Computed values

Calculations on CaNi2O4 (P2/c) with r2SCAN+U yield a mean on site force constant (Ca) of 132 N/m, a mean on site force constant (Ni) of 399 N/m and a mean on site force constant (O) of 206 N/m. Calculations on Ni4Pt5 (I4/mmm) with r2SCAN yield a field gradient's asymmetry (Ni) of 0.94. Calculations on Ba3CaMo2O9 (C2) (300 K) with r2SCAN+U yield a lattice thermal conductivity within one 100 nm grain (a) of 1.9 W/(m K), a lattice thermal conductivity within one 100 nm grain (b) of 2.2 W/(m K) and a lattice thermal conductivity within one 100 nm grain (c) of 1.8 W/(m K). Calculations on C13H11N3O2 (P-1) with r2SCAN with spin–orbit coupling yield a valence spin splitting of 0.00 meV, a valence spin splitting coefficient α of 0.00 eV Å, a conduction spin splitting of 0.00 meV and a conduction spin splitting coefficient α of 0.00 eV Å. With r2SCAN+rVV10, we obtain for Im-3m W(110) on C2/c LaNbO4(010) (remark: this method failed a lab check: work of separation) a work of separation of 1.42 J/m². With r2SCAN+rVV10, we obtain for the (0001) surface of 2H-TaSe2 (P63/mmc) (ending in Se over Ta) an outer atoms move out from slab middle (Se) of 0.00 Å. Calculations on defect wurtzite C2HN3 with r2SCAN yield a bulk over shear modulus of 1.02, a longitudinal sound speed of 14.0 km/s, a transverse sound speed of 9.15 km/s, a mean sound speed of 10.0 km/s, a Debye temperature of 1666 K and a minimum lattice thermal conductivity of 5.6 W/(m K). Calculations on amorphous Hf0.7Ti0.3O2 on Si3Ge with dielectric-dependent PBE0 (remark: a learned potential made the glass; this method failed its lab check) yield a computed insulator gap of 5.291 eV. Calculations on crystalline Hf3Ti/a-HfSiO4, with 4.5 O/nm² at the interface with r2SCAN with HSE06 band edges (remark: a learned potential made the glass; doubtful) yield a hole barrier of 4.923 eV. With r2SCAN+rVV10, we obtain for CsGdMnS3 (Cmcm) a computed band gap of 2.01 eV. With PBEsol, we obtain for KHBr2 (C2/c) (at the lattice parameters of KHI2) a lowest optical phonon at the zone centre (negative if imaginary) of -37.36 cm⁻¹, a mean electronic relative permittivity of 2.345 and a long-wavelength refractive index (mean over directions) of 1.532. Calculations on Mg4Ag5Ga2 (C2/m) with r2SCAN yield a states at the Fermi level of 0.25 per eV per atom. With r2SCAN+rVV10, we obtain for Ni(001) on β-gallia-type Ga2O3(010) (remark: this method failed a lab check: a work of adhesion's change between two substrates) a work of separation of 2.52 J/m², a work of adhesion (at most twice the metal's surface energy) of 2.52 J/m² and a contact angle of 98 degrees. With r2SCAN with HSE06 band edges, we obtain for V_O in AgZn2GaO4 (I-42m) (remark: further charges may be stable) a transition level above valence band (+2/0) of 0.78 eV and a transition level below conduction band (+2/0) of 0.87 eV. With HSE06, we obtain for AgClF (C2/c) a sizes of the largest moments within atomic spheres (Ag) of 0.44 μB. With HSE06@PBE, we obtain for Cd4SnSiO8 (P2/m) a computed band gap of 2.17 eV. With r2SCAN+rVV10, we obtain for NpBrCl2 (Cc) a sizes of spin moments (with spin-orbit coupling, Np) of 3.55 μB and a net spin moment (with spin-orbit coupling) of 3.88 μB per formula unit. With r2SCAN+rVV10 shifted to the HSE06 gap, we obtain for C8H4Br6 (P21/c) a refractive index at long wavelengths of 1.93, an electronic permittivity of 3.73, a refractive index at 589 nm of 1.99, a birefringence at long wavelengths of 0.072, a birefringence at 589 nm of 0.074 and a Abbe number of 22. Calculations on MgMn2O4 (I41/amd) with r2SCAN+U yield an elastic constant (C11) of 303 GPa, an elastic constant (C12) of 74.6 GPa, an elastic constant (C13) of 102 GPa, an elastic constant (C33) of 173 GPa, an elastic constant (C44) of 68.5 GPa and an elastic constant (C66) of 31.3 GPa. With r2SCAN, we obtain for Ti3Al2 (R-3m) an electrons per atom (filled shells, Ti 3d) of 2.9, a band centre from the Fermi level (filled shells, Ti 3d) of -1.41 eV, an electrons per atom (filled shells, Al 3p) of 2.5 and a band centre from the Fermi level (filled shells, Al 3p) of -2.71 eV. Calculations on PaSiBr (R-3m) with r2SCAN+rVV10 yield a nearest neighbours (Si–Si) of 2.32 Å, a nearest neighbours (Pa–Si) of 2.93 Å and a nearest neighbours (Pa–Br) of 3.06 Å. Calculations on Sr2ScPd4Ga3 (P-4m2) with r2SCAN yield an elastic constant (C11) of 95.4 GPa, an elastic constant (C12) of 61.7 GPa, an elastic constant (C13) of 75.5 GPa, an elastic constant (C33) of 113 GPa, an elastic constant (C44) of 29.9 GPa and an elastic constant (C66) of 20.3 GPa. Calculations on Sn on Bi's site in Bi2Se2S (Pnma) (site 4c at 0.01 0.25 0.17) with HSE06 (remark: further charges may be stable) yield a transition level above valence band (+1/-1) of 0.67 eV and a transition level below conduction band (+1/-1) of 0.87 eV. Calculations on Mg(HF)2(AsF6)2 (P-1) with r2SCAN+rVV10 yield a nearest neighbours (H–F) of 0.96 Å, a nearest neighbours (As–F) of 1.69 Å and a nearest neighbours (Mg–F) of 1.98 Å. With r2SCAN+rVV10, we obtain for amorphous Zn54Ge30W16 oxide (remark: a learned potential made the glass) a mean Born charge (Ge) of 3.44 e, a mean Born charge (O) of -1.90 e, a mean Born charge (W) of 5.24 e and a mean Born charge (Zn) of 2.23 e. Calculations on NiCr2GeO6 (R3) with r2SCAN+U yield a mean on site force constant (Ni) of 207 N/m, a mean on site force constant (Cr) of 375 N/m, a mean on site force constant (Ge) of 403 N/m and a mean on site force constant (O) of 254 N/m. Calculations on AgBS2 (C2/m) with HISS yield a volume of 18.0 Å³ per atom. Calculations on Li2Mg2NiIrSn2 (P-4m2) with r2SCAN yield a resistivity times mean free path along worst axis of 15.7 ×10⁻¹⁶ Ω m². Calculations on ZrRuIr2 (P4/mmm) with r2SCAN yield a colour CIELAB (L*) of 79, a colour CIELAB (a*) of 3, a colour CIELAB (b*) of 5 and a colour CIELAB (C*) of 6. Calculations on Ca2BiNbO6 (R-3) with LDA yield a hole mass (harmonic mean over directions) of 0.496 m_e. With HSE06, we obtain for K2Sr3Mn2(P2O7)3 (P21) a sizes of the largest moments within atomic spheres (Mn) of 4.18 μB. With r2SCAN, we obtain for SnGeO4 (Cmmm) (600 K) a cubic forces at classical thermal displacements percent of harmonic of 17, a four phonon percent of heat carrying phonons scattering of 8 and a tunnelling percent of conductivity of 3.